Within r2SCAN+rVV10, K$_2$Sb$_2$Se$_3$Te (P1, triclinic) is found to have a field gradient Vzz (Te) of 43.4 ×10²¹ V/m² and a field gradient's asymmetry (Te) of 0.95.